compound, space group, method, result, measured
Cr2FeO7, "C2, No. 5", PBE+U, mass density 3.11 g/cm3, -
Sc4Ba3O9, "R-3m, No. 166", DFT-r2SCAN, mass density 5.30 g/cm3; energy relative to the most stable decomposition products -20 meV per atom; cohesive energy (E_coh) 6.51 eV atom⁻¹, -
FePO4, "Pna2_1, No. 33", DFT-r2SCAN, mass density 2.19 g/cm3; energy relative to the most stable decomposition products 31 meV per atom; cohesive energy (E_coh) 5.32 eV atom⁻¹, FePO4 (phase not stated): density 3.04 g/cm³
Sn2KBr5, "I4/mcm, No. 140", r²SCAN+rVV10, mass density 4.56 g/cm3; energy relative to the most stable decomposition products -15 meV per atom; cohesive energy (E_coh) 3.05 eV atom⁻¹, -
Ta2Pb2Ba3O12, "P4/mmm, No. 123", DFT-r2SCAN, mass density 8.08 g/cm3; energy relative to the most stable decomposition products 94 meV per atom; cohesive energy (E_coh) 5.73 eV atom⁻¹, -
BeMg2As2, "P-4m2, No. 115", DFT-r2SCAN, mass density 3.45 g/cm3; energy relative to the most stable decomposition products 241 meV per atom; cohesive energy (E_coh) 2.97 eV atom⁻¹, -
SrSbF5, "Pbcm, No. 57", r²SCAN+rVV10, mass density 4.79 g/cm3; energy relative to the most stable decomposition products -38 meV per atom; cohesive energy (E_coh) 4.62 eV atom⁻¹, -
GaNi, "P2_13, No. 198", DFT-r2SCAN, mass density 8.72 g/cm3; energy relative to the most stable decomposition products 7 meV per atom; cohesive energy (E_coh) 4.14 eV atom⁻¹; density of states at the Fermi energy 0.34 per eV per atom, -